DFT results

Ga6O (space group No. 166) by MACE-MPA-0 (machine-learned potential) → C44 16.93 GPa, Poisson's ratio (Hill) 0.281, aggregate compressional wave velocity VP 3.777 km/s, transverse acoustic velocity vT in polycrystalline form 2.086 km/s, Debye temperature derived from elastic moduli 249.9 K
V4MoMn (102) surface (space group No. 123) by DFT (r2SCAN) → work function φ 4.31 eV
NbSe2Cl2 (space group No. 2), Br replacing Cl (Br_Cl), most favourable growth environment for this defect, position 2i, (x, y, z) = (0.16, 0.99, 0.78) by r2SCAN+rVV10 with HSE06 band edges (remark: further charges may be stable) → defect formation energy at mid-gap 0.43 eV
K2AgPu3O12 (space group No. 12) by DFT (r2SCAN) → convex hull distance ΔE_hull 62 meV/atom, energy of cohesion 4.86 eV/atom, ρ_calc 6.31 g/cm³, formation enthalpy with spin-orbit coupling -2.256 eV/atom
CeU2Se6 (space group C2/m) by r2SCAN+rVV10 → magnetic moment 0.00 μ_B/atom
ordered Cu2Te0.5Se2.5 (space group No. 59) by DFT (r2SCAN) → magnetic moment 0.00 μ_B/atom
C13H15N3O2 (space group No. 2) by r2SCAN+rVV10 shifted to the HSE06 gap → n (λ = 589 nm, E at 12° to a) 1.56, refractive index at 589 nm for light polarized at 38° to b 1.85, refractive index at 589 nm at 25° to the c axis 2.12
film of cubic GaN (110) on YFeO3 (001) by r2SCAN+rVV10 → work of separation (WoS) 2.35 J/m², shortest film–substrate distance 1.87 Å, interface dipole 0.90 eV
Ba3PTe (space group No. 11) by r2SCAN+rVV10 → elastic constant C44 3.9 GPa, elastic constant C55 12.9 GPa, elastic constant C66 22.0 GPa, elastic constant C15 1.3 GPa, elastic constant C25 0.1 GPa, elastic constant C35 -0.1 GPa
SrAl2B28 (space group P1) by hybrid DFT (HSE06) → calculated E_gap 1.43 eV
S phase (MgCuAl2) by DFT (r2SCAN) → bulk modulus B 87 GPa
BaGaAlSe4 (110) surface (space group No. 125), terminated by half a plane of Ba, with Se beneath by r2SCAN+rVV10 → tensile surface stress τ averaged over in-plane directions -0.1 N/m
Nb6MoW3 (space group Amm2) by PET-MAD-S 1.6 (machine-learned potential) (remark: without LO-TO splitting) → maximum zone-center phonon frequency (no LO-TO splitting) 208 cm-1
Ag2Br (space group No. 63) by DFT (r2SCAN) → transparency bandwidth above the lowest plasmon energy 0.85 eV, hyperbolic bandwidth 1.12 eV, chroma in the L*a*b* color space 1, CIELAB lightness 59, CIELAB a* -1, yellowness (b*) 1
α-NaFeO2-type SrHfN2 (space group R-3m) by r2SCAN, without spin-orbit coupling, over all directions → electron effective mass m* 0.29 mₑ
NaTl2SbO6 (space group R3) by DFT (r2SCAN) → in-plane (ab) hole effective mass 4.7 mₑ, hole effective mass along the c axis 9.1 mₑ
ZrSnSSe3 (space group No. 156) by r2SCAN+D3(BJ) → lowest Γ-point phonon frequency excluding acoustic modes (imaginary reported as negative) 22.91 cm-1
TaRh2Ga (space group No. 139) by DFT (PBEsol) (remark: without LO-TO splitting) → maximum zone-center phonon frequency (no LO-TO splitting) 221 cm-1
LaMgGa2 (space group No. 62) by DFT (r2SCAN) → N(EF) 0.43 per eV per atom
Ti6RhAu (space group No. 200) by DFT (r2SCAN) → density of states at the Fermi energy including spin-orbit interaction 0.82 per eV per atom
Pt5Rh (space group P-62m) by DFT (PBEsol) → lowest Γ-point phonon frequency excluding acoustic modes (imaginary reported as negative) 35.17 cm-1
Ce2S5 (space group No. 137) by DFT (r2SCAN) → largest magnetic moment from the spin density integrated over an atomic sphere 0.46 μB, energy of the lowest competing magnetic order relative to the lowest altermagnetic order -6.9 meV per magnetic atom
ordered AgZnAl0.5Ga0.5Te3 (space group No. 1) by PET-OMAD-S+D3(BJ) (machine-learned potential) → transverse acoustic velocity vT in polycrystalline form 1.785 km/s, Debye temperature derived from elastic moduli 195.8 K
ZrCoPtIn (space group F-43m) by r2SCAN+SOC → magneto-crystalline anisotropy energy density K_MCA 1.15 MJ/m³, magnetocrystalline anisotropy energy 0.49 meV per magnetic atom
gamma-PbGe4O9 by DFT (r2SCAN) → electron Fröhlich coupling constant 6.38, mean LO phonon frequency ωLO 51 meV
V2P3O10 (space group P21/m) by r2SCAN+U → cell volume per atom 11.7 Å³ per atom
DyNi2Pb (space group No. 225) by MACE-MPA-0 (machine-learned potential) → Hill shear modulus 20.67 GPa, Hill Young's modulus EH 57.74 GPa, C11 120.9 GPa, C12 79.10 GPa, C44 20.54 GPa, Poisson's ratio (Hill) 0.397
ordered ZnAl0.5In0.5NO (space group No. 7) by mBJ → electron effective mass m* 0.28 mₑ
Zr5In3Ga (space group No. 193) by DFT (r2SCAN) → magnetic moment 0.00 μ_B/atom
Ir2SnPb3 (space group No. 224) by PET-MAD-S 1.6 (machine-learned potential) → cell volume per atom 23.8 Å³ per atom
K2NdErSe4 (space group No. 10) by r2SCAN+rVV10 → me* (DOS) 0.99 mₑ, conduction-band effective DOS at 300 K 2.5e+19 per cm³, energy of the next conduction band above the lowest one 0.04 eV, mh 0.72 mₑ, hole density-of-states effective mass 1.3 mₑ, VB effective density of states at 300 K 3.9e+19 per cm³
AgGaSe2 (space group P-4m2), at 300 K by r2SCAN+rVV10 → lattice thermal conductivity along the a axis within a single 100 nm grain 1.2 W/m·K, lattice thermal conductivity along the b axis within a single 100 nm grain 1.2 W/m·K, grain-interior phonon thermal conductivity parallel to c at 100 nm grain size 0.62 W/m·K